LDA predicts that RuGa2 [Fddd, #70] has a volume of the unit cell of 325.3 Å³ and a number of formula units Z of 8.
PET-OMat-S (machine-learned potential) gives BaCuP [P63/mmc, #194] a volume of the unit cell (6 atoms) of 142.4 Å³.
PBE predicts that MgCdZn2O4 [P3m1, #156] has a volume of the unit cell of 107.4 Å³ and a number of formula units Z of 1.
PET-OMAD-S (machine-learned potential) predicts that Mg4Hg3Se3Te4 [R3m, #160] has a volume of the unit cell (hexagonal axes) of 1296 Å³ and a number of formula units Z of 3.